{"formula": "orthorhombic MnAl6", "case": "(111) facet", "xc": "DFT (r2SCAN)", "work function [eV]": 4.28}
{"formula": "CoNiSi4", "sg": "R-3m", "case": "(01-12) facet, spin-paired calculation", "xc": "DFT (r2SCAN)", "work function [eV]": 4.99}
{"formula": "HfCoGa", "sg": "P-62m", "case": "(10-10) facet, terminated by Ga over Co", "xc": "DFT (r2SCAN)", "work function [eV]": 4.64}
{"formula": "HfAg", "case": "(001)-oriented slab, thickness ~13 Å, Zr replacing the outermost Hf atoms", "xc": "PBEsol+SOC", "work function [eV]": 4.12}
{"formula": "Zn3Al5", "sg": "P4/mmm", "case": "(001) surface, ending in Zn over Zn and Zn", "xc": "DFT (r2SCAN)", "work function [eV]": 4.44}
{"formula": "VMoTaO6", "sg": "P-421m", "case": "(100) facet, 9.5 Å slab", "xc": "DFT (r2SCAN)", "work function [eV]": 4.96}
{"formula": "MgTiCo4", "sg": "F-43m", "case": "(111) facet, terminated by Mg over Co", "xc": "DFT (r2SCAN)", "work function [eV]": 3.94}
{"formula": "Au3InSbBi", "sg": "P21/m", "case": "(001) facet, 8.8 Å slab", "xc": "DFT (r2SCAN)", "work function [eV]": 4.37}
{"formula": "MnFeSi", "sg": "P-62m", "case": "(10-10) facet, 21.8 Å slab", "xc": "DFT (PBEsol)", "work function [eV]": 4.65}
{"formula": "PbPd2O4", "sg": "I41/a", "case": "(100) facet", "xc": "DFT (PBEsol)", "work function [eV]": 6.05}
{"formula": "Sc4RuPd3", "sg": "P4/mmm", "case": "(110) facet, 11.3 Å slab", "xc": "hybrid DFT (HSE06)", "work function [eV]": 3.77}
{"formula": "Mn3FeCo4Sb2", "sg": "R-3m", "case": "(10-14) surface", "xc": "DFT (r2SCAN)", "work function [eV]": 3.82}
{"formula": "MnNb3Se6", "sg": "P6322", "case": "(10-10) surface, ending in half a plane of Nb2Se4 over MnNb2Se4", "xc": "DFT (r2SCAN)", "work function [eV]": 4.60}
{"formula": "TiAl6", "sg": "C2/m", "case": "(100) surface, 14.2 Å film", "xc": "DFT (r2SCAN)", "work function [eV]": 3.89}
{"formula": "karelianite (V2O3)", "case": "(0001) facet, terminated by V over 3 O", "xc": "DFT (r2SCAN)", "work function [eV]": 3.40, "observed": "V2O3 (R-3c): work function = 4.9 eV (average for clean surface)"}
{"formula": "Nb8Ru", "sg": "Fmmm", "case": "(101) surface", "xc": "r2SCAN+rVV10", "work function [eV]": 3.99}